Simulation summary

* CdIBr (P3m1): r²SCAN+rVV10 average volume of cadmium atoms by Bader partitioning 17.9 Å³, average volume of iodine atoms by Bader partitioning 42.6 Å³, average volume of bromine atoms by Bader partitioning 36.2 Å³
* Pd8Sn2Te (I4/mmm): r2SCAN ρλ figure of merit along the worst transport axis 16.4 ×10⁻¹⁶ Ω m²
* LaCe2I6 (P-1): r²SCAN+rVV10 hole mass m_h along the layers 2.0 m0, hole DOS mass m_dh 2.7 m0, effective density of states at the valence band edge at 300 K 1.1e+20 cm⁻³, VB1–VB2 splitting in the spin channel of the VBM 0.29 eV, ΔE to VB top of opposite spin 0.18 eV
* C4H6CuO5 (Pmn21): r²SCAN+rVV10 convex hull distance ΔE_hull 114 meV/atom, E_coh 4.70 eV atom⁻¹, density 2.35 g/cc
* Ag2SiTeSe2 (Imm2): PET-MAD-S 1.6 (machine-learned potential) enthalpy of mixing ΔH_mix from the Imm2 end members Ag2SiTe3 and Ag2SiSe3 -16.83 meV/atom
* CsIrZnH6 (P312): r2SCAN electron effective mass for density of states calculations 3.4 m0, CB effective density of states at 300 K 1.6e+20 cm⁻³, splitting between the lowest and second-lowest conduction bands 1.60 eV, hole mass 1.5 m0, hole DOS mass m_dh 2.1 m0, effective density of states at the valence band edge at 300 K 7.7e+19 cm⁻³
* BaNi2Ge (Pmmn): r2SCAN avg. on-site spring constant k of Ba 50 N/m, avg. on-site spring constant k of Ni 118 N/m, avg. on-site spring constant k of Ge 143 N/m
* La2Mn3RhP4 (P-4m2), neutral rhodium-on-manganese antisite defect (site 3 of 3), supercell of 30 atoms: PBEsol density of states within about 0.4 eV of the Fermi energy 0.723 states/eV per atom, spin polarisation near the Fermi level -5.07 %, M_tot per cell 1.666 Bohr magnetons, largest atomic spin magnetic moment 0.445 Bohr magnetons
* Y2Zn3In (Fmmm): r2SCAN heat of formation -0.5 eV atom⁻¹
* Ag3In2 (Fddd): r2SCAN cell volume per atom 20 A^3/atom
* HfO2 (Pca21), Al on Hf's site next to Sr on Hf's site: HSE06 (remark: the host may rearrange around Al_Hf–Sr_Hf(-1)) pairing energy for (Al_Hf-Sr_Hf)′ from Al_Hf′ + Sr_Hf× (positive = bound) 1.48 eV
* SrLa4Au5 (P4/mmm): r2SCAN ε″ (interband, 0.5 eV) 58, ε″ (interband, 0.75 eV) 39, ε″ (interband, 1 eV) 24, ε″ (interband, 1.25 eV) 16, ε″ (interband, 1.5 eV) 13, ε″ (interband, 2 eV) 15
* NH4NaSO4·2H2O (P212121): HSE06 calculated bandgap energy 7.0 eV
* BaSr2Mg2 (Cmcm): r2SCAN E_coh 1.82 eV atom⁻¹, density 2.80 g/cc
* Sr2ZnHfS5(100) slab (Cmc21), terminated by half a plane of Sr2ZnHfS5 over Sr2ZnHfS5, from the bulk band edges: r2SCAN VBM depth below vacuum 5.2 eV
* amorphous Ge35Te36Se29 (at.%): r²SCAN with HSE06's shift (remark: a learned potential made the glass) n(1550 nm) 3.490
* LaZr8 (I4/mmm): r2SCAN unscreened Drude ħω_p 3.84 eV, smallest eigenvalue of the unscreened plasma frequency tensor 3.67 eV, lowest plasmon excitation energy 15.30 eV, LSPR quality factor −ε′/ε″ (λ = 633 nm) 0.38, opaque-surface solar absorptance α_sol 34 %, light transmittance τ_v of a 10 nm layer 21 %
* Ru4Fe2NiAl7 (C2/m): PBEsol mean distance d_avg of the 8 nearest atoms from the Fe site 2.539 Å
* SrNi4O8 (R-3m), oxygen vacancy hopping, ion charge: -2, path: the easiest: r²SCAN+U on a learned potential's paths migration energy 1.49 eV
* Y6MgAl5 (Cmmm): r2SCAN superconducting Tc (mu* = 0.10) 0.00 K, superconducting Tc (mu* = 0.16) 0.00 K
* BaS3(101) on top of CuGaSe2(101): r²SCAN+rVV10 ideal work of separation (W_sep) 0.526 J m⁻², shortest nearest-neighbor distance across the interface 2.17 Å, interface dipole potential -1.05 eV
* Ac2HfN2Se2 (I4/mmm): r²SCAN + SOC spin-splitting energy ΔE (VB) 0.00 meV, valence-band spin-splitting constant 0.00 eV Å, SOC-induced conduction-band spin splitting 0.00 meV, conduction-band spin-splitting coefficient α 0.00 eV Å
* C5H2F4N2 (P21/c): r²SCAN+rVV10 carbon 2p occupation number per atom 2.2, occupied C 2p band center relative to the valence band maximum -6.34 eV, hydrogen 1s occupation number per atom 0.5, occupied H 1s band center relative to the valence band maximum -7.91 eV, nitrogen 2p occupation number per atom 3.9, occupied N 2p band center relative to the valence band maximum -5.12 eV
* SrAuP (P213): SevenNet-0 (machine-learned potential) min. optical phonon freq. at Γ (imag. as negative) 34.70 cm-1